DFT results

1. RbW3 (space group Fm-3m): PET-OMAD-S (machine-learned potential) (remark: doubtful: the cell and its end members may not have kept one structure) enthalpy of mixing ΔH_mix with respect to pure Im-3m rubidium and Im-3m tungsten 1993 meV atom⁻¹